Simulation summary

Within r2SCAN+rVV10 shifted to the HSE06 gap, Cs2K3H5 (C2/m) is found to have a refractive index in the long-wavelength limit of 1.64, a high-frequency dielectric constant of 2.70, a refractive index n (λ = 589 nm) of 1.69, an optical birefringence (λ → ∞) of 0.012, a Δn(589 nm) of 0.014 and an Abbe value of 17.

Within HSE06, MgCd3S2Se2 (Pm) is found to have a harmonic mean of the directional hole effective masses of 0.429 m_0, a Voigt–Reuss–Hill shear modulus of 17.84 GPa, a polycrystalline Young's modulus (Hill) of 48.24 GPa, a Poisson's ratio (Hill) of 0.352, a speed of sound (longitudinal, polycrystalline) of 4.130 km/s and a transverse elastic wave velocity in the polycrystal of 1.976 km/s.

A (100)-oriented slab of VZnGa2 (thickness ≈ 9 Å, Ti substituted for the outermost V) was studied in vdW-DF-C09, where its theoretical energy band gap equals 0.00 eV.

Within r²SCAN, CaAu4Sn5 (Immm) is found to have a N(EF) with SOC of 0.40 per eV per atom.

Within r²SCAN, Ag3PSe4 (Pmn2_1) is found to have an electric field gradient Vzz at P of -0.084 ×10²¹ V/m² and an asymmetry parameter η of the P EFG tensor of 0.59.

Within r²SCAN, RhPt (P4/mmm) is found to have an asymmetry parameter η of the Rh EFG tensor of 0.00.

Within SG4, a neutral rhodium vacancy (site 2 of 3) in La2YRh4Sb3 (P-4m2) (supercell of 30 atoms) is found to have an electronic DOS in a window of about ±0.4 eV centered on the Fermi energy of 0.708 states/eV per atom.

Pd3As (I-4) was studied in r²SCAN, where its mean atomic volume equals 15.3 Å³/atom.

Within r2SCAN+rVV10, CdZnSn2As4(121) surface (I-4) is found to have a surface energy per unit area of 0.77 J/m^2.

MgHgS2 (C2/m) was studied in PET-MAD-S 1.6 (machine-learned potential), where its wavenumber of the lowest-lying optical phonon at the Brillouin zone centre (negative if imaginary) equals 68.15 1/cm.

CaHf(BO3)2 (R-3) (300 K) was studied in r²SCAN, where its frequency ω at which the normalized cumulative κL of 100 nm grains reaches 50% equals 82 1/cm and its frequency ω at which the normalized cumulative κL of 100 nm grains reaches 90% equals 228 1/cm.

NiPd5Se (P4/mmm) was studied in HSE06, where its theoretical energy band gap equals 0.00 eV.

Within LDA, Na2CdSnSe2S2 (C2) is found to have an electron effective mass m* of 0.23 m_0.

CsGeI2Br (Cm) was studied in r2SCAN+rVV10 shifted to the HSE06 gap, where its index of refraction along c at a wavelength of 589 nm equals 2.42, its index of refraction for 589 nm light polarized perpendicular to the bc-plane equals 3.29 and its index of refraction for b-polarized light (589 nm) equals 3.38.

Electrons in BeAlB (F-43m) was studied in r2SCAN + SOC (remark: The undoped crystal's own electrons and holes change the coefficient by 10 μV/K or more up to 10¹⁹ per cm³ at 300 K, up to 10²⁰ at 600 K and up to 10²⁰ at 900 K, and the second set's often at heavier doping and lower temperature too. Those values, of which some even have their sign reversed, hang on the gap, and on giving electrons and holes the same relaxation time. r2SCAN can close a real gap. HSE06 gives these bands a gap of 0.24 eV), where its S (900 K, doping 1e+18 cm⁻³) equals 17 uV/K, its S (900 K, doping 1e+19 cm⁻³) equals 10 uV/K, its S (900 K, doping 1e+20 cm⁻³) equals -57 uV/K and its S (900 K, doping 1e+21 cm⁻³) equals -71 uV/K.

InAlPAs (P1) was studied in HSE06, where its theoretical width of the largest electronic gap close to EF equals 1.865 eV and its theoretical highest occupied to lowest unoccupied eigenvalue gap equals 1.865 eV.

Within r²SCAN, Ni4RhPt (P4/mmm) is found to have an ε1 at 633 nm of -18 and an imaginary relative permittivity (2nk) at 633 nm of 22.

defect stannite ZnGa2S4 was studied in r2SCAN shifted to the HSE06 gap, where its refractive index for 589 nm light polarised normal to the c axis equals 2.43 and its index of refraction along c at a wavelength of 589 nm equals 2.45.

The (211) surface of Ti2Pd2InBi (I-42d) (ending in half a plane of TiIn over Pd and TiIn, from the bulk band edges) was studied in r²SCAN, where its surface ionization energy equals 4.37 eV.

Within r²SCAN, ScCoAl2 (Cmcm) is found to have a 450 nm reflectance of 56 %, a 550 nm reflectance of 54 %, a 633 nm reflectance of 53 % and a 650 nm reflectance of 53 %.

Within HSEsol, orthorhombic PdSe2 (Pbca) is found to have a theoretical smallest direct gap of 1.55 eV.

Within r²SCAN, Sr5AuZn2 (I4/mcm) is found to have a mean Bader atomic volume of strontium of 26.2 Å3, a mean Bader atomic volume of gold of 59.3 Å3 and a mean Bader atomic volume of zinc of 41.3 Å3.

Within r2SCAN+rVV10, InGe6Se8 (R-3) is found to have an enthalpy of formation of -0.22 eV per atom.

Within r²SCAN, Ba3Sr2InAl5 (P-6m2) is found to have a ρλ product along the least favorable axis of 45.9 ×10⁻¹⁶ Ω m².